GaZn2Ir6Hf3 (Immm)
functional: HSE06
unit cell volume: 371.4 Å³
number of formula units Z: 2